DFT results

monoclinic Sc4GeBiTe2 in No. 10; r²SCAN+rVV10; calculated band gap: 0.00 eV
rhombohedral CdAlAsSe in No. 160, interchange of one Al atom and one Cd atom, charge: 0; r²SCAN+rVV10; energy to exchange two nearby atoms: 0.31 eV
tetragonal Ag2CoSnS4 in No. 82; HSE (remark: doubtful); hole mass (harmonic mean over directions): 0.909 m_e
rhombohedral Sc6WO12 in No. 148, O vacancy defect (Vac_O), site 18f at 0.02 0.22 0.39, in the growth that favours it most; r²SCAN with HSE06 band edges (remark: further charges may be stable); formation energy with Fermi level in mid gap: -0.23 eV
monoclinic ordered CaHf0.5Ti0.5N2 in No. 10; r²SCAN; field gradient Vzz (Hf): 7.41 ×10²¹ V/m²; field gradient's asymmetry (Hf): 0.01; quadrupole coupling size (Hf): 604 MHz; highest NQR line (Hf): 129 MHz; field gradient Vzz (Ti): 0.95 ×10²¹ V/m²; field gradient's asymmetry (Ti): 0.91
Na3Ca2RuO6 in C2/m; r²SCAN; largest spin moment within a sphere: 1.65 μB
monoclinic RbSeO2F in No. 11, +0.8% biaxial strain in the (001) plane; HSE; lattice constant a: 4.696 Å; lattice constant b: 6.380 Å; lattice constant c: 7.577 Å; density: 3.314 g/cm³; mean distance to the nearest neighbour: 1.957 Å; shortest distance from F to its first shell of neighbours: 1.863 Å
Bi2In4S9(001) [P21/m] grown on KLaO2(10-14) [R-3m]; r²SCAN+rVV10; work of separation: 0.73 J/m²; shortest distance across: 2.25 Å; interface dipole: 1.93 eV